Computed values

| compound | symmetry | functional | result |
|---|---|---|---|
| Pt4CoCu4La16Ba7O40 | P1 | r2SCAN+U | unit cell volume 1120 Å³; number of atoms in the cell 72; volume per atom 15.56 Å³ |
| CuCd5 | Pmmm | DFT-r2SCAN | conventional cell volume 119.0 Å³; number of atoms in the cell 6; volume per atom 19.84 Å³ |